DFT results

LiLa4RhO8 (space group Cmmm)
functional: r²SCAN
computed minimum direct band gap: 0.53 eV

monoclinic Sr2PaScSb4 (space group P2/m, #10)
functional: HSE06
computed minimum direct band gap: 0.45 eV
computed energy gap including spin-orbit interaction: 0.30 eV
computed minimum vertical band gap in the presence of SOC: 0.30 eV

monoclinic CsBiCr2O8 (space group C2/m, #12)
functional: HSE06
computed minimum direct band gap: 3.17 eV
computed energy gap including spin-orbit interaction: 2.61 eV
computed minimum vertical band gap in the presence of SOC: 3.08 eV

trigonal AgPt2Se3 (space group P-3m1, #164)
functional: HSE06
computed minimum direct band gap: 0.88 eV
computed energy gap including spin-orbit interaction: 0.56 eV
volumetric mass density: 9.64 g/cc
decomposition energy (negative if stable): -11 meV atom⁻¹

monoclinic KCO2N3 (space group P21/c, #14)
functional: r²SCAN
computed minimum direct band gap: 3.72 eV

orthorhombic Y3GaSe6 (space group Cmc21, #36)
functional: HSE06
computed minimum direct band gap: 2.42 eV
computed energy gap including spin-orbit interaction: 2.33 eV

orthorhombic Rb4ClF3 (space group Cmmm, #65)
functional: r2SCAN+rVV10
computed minimum direct band gap: 5.75 eV

orthorhombic HgZn3S4 (space group Pmn21, #31)
functional: HSE06
computed minimum direct band gap: 2.41 eV
computed energy gap including spin-orbit interaction: 2.41 eV
computed minimum vertical band gap in the presence of SOC: 2.41 eV